LaCoSiN (P4/nmm)
functional: r2SCAN meta-GGA
C11: 251 GPa
C12: 108 GPa
C13: 99.6 GPa
C33: 300 GPa
C44: 84.7 GPa
C66: 102 GPa

LiInAs (P-3m1)
functional: r2SCAN meta-GGA
electron effective mass m*: 0.07 m_0

AgGa6Al2 (P-6m2)
functional: r2SCAN meta-GGA
N(E_F): 0.40 per eV per atom

Ca6Pd5Cu (Immm)
functional: r2SCAN meta-GGA
Cu-site V_zz: 0.50 ×10²¹ V/m²
copper electric field gradient (EFG) asymmetry parameter: 0.03
absolute value of eQV_zz/h at the copper nucleus: 2.66 MHz
highest pure quadrupole resonance frequency of copper: 1.33 MHz

CdI2-type silicon disulfide
functional: an optimally tuned hybrid (PBE-based)
calculated difference between the minimum direct gap and the fundamental gap with the optimally tuned hybrid functional: 0.64 eV
optimally tuned short-range exact-exchange fraction: 27.0 %
spatial spread of the Wannier orbital on which the hybrid functional is tuned: 2.04 Å²

Tl2RhF6 (Fm-3m), -3% axial strain in the [110] direction
functional: r2SCAN meta-GGA
ρ: 6.731 g/cc
mean distance to the closest neighbouring atom: 2.140 Å
shortest bond length from Rh to its first coordination sphere: 1.902 Å
first-shell Rh bond distance (max.): 1.957 Å
⟨ε_⊥⟩: 2.455 %

SrPd2Zn (R-3m)
functional: r2SCAN meta-GGA
minimum Pd–Zn interatomic distance: 2.59 Å
minimum Sr–Pd interatomic distance: 3.08 Å

tetragonal strontium magnesium molybdate, O-site vacancy (V_O), Wyckoff position 4e at (0, 0, 0.26)
functional: r2SCAN with HSE06 band edges
remark: further charges may be stable
PL band width W(300 K) for hole capture by the +1 state: 0.65 eV

PbHfS3 (Pnma)
functional: r2SCAN+rVV10
remark: without LO-TO splitting
highest phonon wavenumber at q = 0 (without LO–TO splitting): 339 1/cm

NaCl-type lanthanum nitride, pressure: 6 GPa
functional: r2SCAN meta-GGA
calculated band gap: 0.00 eV

LaHfAs2 (R-3m)
functional: rMS-RPBEl
ΔE_f: -1.30 eV per atom

C12H10Ho2O16 (P-1)
functional: r2SCAN+rVV10
holmium 5d occupation number per atom: 1.2
band center ε_5d − E_VBM of occupied Ho states: -4.23 eV
hydrogen 1s occupation number per atom: 0.4
band center ε_1s − E_VBM of occupied H states: -6.53 eV
carbon 2p occupation number per atom: 2.3
band center ε_2p − E_VBM of occupied C states: -5.24 eV

defect chalcopyrite zinc gallium selenide, Se-on-Ga antisite defect (Se_Ga), crystallographic site 2b, atomic coordinates (0, 0, 0.5)
functional: r2SCAN with HSE06 band edges
remark: further charges may be stable
ZPL position for hole capture by a center of charge -1: 1.39 eV
lattice relaxation energy for hole capture by the -1 charge state: 0.29 eV
mean phonon energy E_ph for capture of a hole by the -1 charge state: 20 meV
lower bound on the Huang–Rhys factor S for hole capture in charge state -1: 14.4
classical hole capture barrier (q = -1): 1.03 eV
PL peak position for radiative hole capture by the -1 charge state: 1.10 eV

Th2Se5 (Pbcn)
functional: revPBE
ΔE_f: -1.46 eV per atom

Ba2Zn3Al (Cm)
functional: r2SCAN meta-GGA
atomic volume: 27.5 Å^3/atom

In2GeTe6 (C2/c)
functional: r2SCAN and r2SCAN+rVV10
ε(0): 32.4

Ca4GeP4 (P4_2/nmc)
functional: r2SCAN meta-GGA
high-frequency dielectric constant: 8.32
ionic contribution to the dielectric constant: 8.06
refractive index (RI): 2.88
birefringence magnitude: 0.043
optical reflectivity at photon energies below E_g: 0.235
clamped-ion polarisability: 36.1 Å³ per formula unit

C8H11N5O4 (P-1)
functional: r2SCAN+rVV10
average QTAIM atomic volume of C: 7.0 Å³
average QTAIM atomic volume of H: 4.0 Å³
average QTAIM atomic volume of O: 17.0 Å³
average QTAIM atomic volume of N: 15.1 Å³

ferroelectric orthorhombic hafnia, Ru in an interstitial position (Ru_i)
functional: HSE06 hybrid DFT
remark: further charges may be stable
(4+/3+) transition level above the valence band: 0.74 eV
(4+/3+) transition level below the conduction band: 5.34 eV
(3+/2+) triple donor level above the valence band: 1.67 eV
(3+/2+) triple donor level below the conduction band: 4.42 eV
(2+/0) transition level above the valence band: 3.71 eV
(2+/0) transition level below the conduction band: 2.37 eV

ScIBr (P21/m)
functional: HSE06 hybrid DFT
calculated min. direct gap: 0.65 eV
calculated fundamental gap including spin–orbit effects: 0.65 eV

BaSrAg2Te2F2 (P4mm), Ba-on-Sr antisite defect (Ba_Sr), under the most favorable growth conditions for the defect
functional: r2SCAN with HSE06 band edges
formation energy at the VBM for charge state 0: 0.07 eV
formation energy at the VBM for charge state -1: 2.81 eV
formation energy at the VBM for charge state -2: 5.17 eV

MgHgSn2P4 (I-4), O atom occupying a P lattice site (O_P), under the most favorable growth conditions for the defect
functional: r2SCAN+rVV10 with HSE06 band edges
formation energy at the VBM for charge state +1: 1.86 eV
formation energy at the VBM for charge state -1: 3.95 eV

Ga2ThCl6 (P21/c)
functional: r2SCAN+rVV10
Ga-site V_zz: -0.62 ×10²¹ V/m²
gallium electric field gradient (EFG) asymmetry parameter: 0.56
absolute value of eQV_zz/h at the gallium nucleus: 2.56 MHz
highest pure quadrupole resonance frequency of gallium: 1.35 MHz
Th-site V_zz: 21.8 ×10²¹ V/m²
thorium electric field gradient (EFG) asymmetry parameter: 0.41

Ni9GaB8 (Cmcm)
functional: r2SCAN meta-GGA
shear modulus G: 98.4 GPa
E: 261 GPa
Poisson coefficient: 0.33
ρ: 7.46 g/cc
modulus of hydrostatic compression: 251 GPa
universal anisotropy index A^U: 0.11

ZnIn2Se2S2 (P1), F on S's site, site 1a at 0.62 0.09 0.75, in the growth that favours it most
functional: r2SCAN+rVV10 with HSE06 band edges
remark: further charges may be stable
formation energy at the VBM for charge state +1: -0.15 eV
formation energy at the VBM for charge state -1: 2.85 eV
formation energy at the VBM for charge state -2: 6.00 eV

bixbyite indium(III) oxide, Hf–Mo complex (Hf_In–Mo_In)
functional: HSE06 hybrid DFT
E_b (Hf_In⁺ + Mo_In²⁺ → (Hf_In–Mo_In)³⁺, isolated defects minus complex): -0.63 eV
E_b (Hf_In⁺ + Mo_In⁺ → (Hf_In–Mo_In)²⁺, isolated defects minus complex): -0.30 eV

WMoSe4 (P-6m2)
functional: r2SCAN and r2SCAN+rVV10
high-frequency dielectric constant: 12.3
ionic contribution to the dielectric constant: 0.22
refractive index (RI): 3.51
birefringence magnitude: 1.338
optical reflectivity at photon energies below E_g: 0.309
clamped-ion polarisability: 23.4 Å³ per formula unit

La2Au4ZnSn (P-3m1)
functional: r2SCAN meta-GGA
remark: metallic, and in good metals electrons carry most of the heat
K/G: 4.52
longitudinal acoustic velocity: 3.17 km/s
transverse wave speed c_T: 1.31 km/s
mean acoustic wave velocity: 1.48 km/s
Debye temperature θ_D: 155 K
κ_ph,min: 0.40 W/m-K

amorphous Si70N30 (mass density 2.320 g cm⁻³)
functional: r2SCAN+rVV10
remark: a learned potential made the glass
constant-volume specific heat (harmonic approximation, 100 K): 0.246 J/(g K)
constant-volume specific heat (harmonic approximation, 150 K): 0.414 J/(g K)
constant-volume specific heat (harmonic approximation, 200 K): 0.548 J/(g K)
constant-volume specific heat (harmonic approximation, 250 K): 0.650 J/(g K)
constant-volume specific heat (harmonic approximation, 300 K): 0.728 J/(g K)
constant-volume specific heat (harmonic approximation, 400 K): 0.833 J/(g K)

La7Ga16WO36 (Cm)
functional: r2SCAN meta-GGA
remark: the magnetic order is undecided
magnetic moment: 0.05 μB per atom

Ta3ReSe8 (Imm2), neutral Re-on-Ta antisite defect (Re_Ta) (site 2 of 2), 24-atom supercell, referenced to the pure elements
functional: r2SCAN+rVV10
ΔE_f: 0.85 eV

Sc4CuAu3 (R-3m)
functional: r2SCAN meta-GGA
DOS(E_F) (with SOC): 0.59 per eV per atom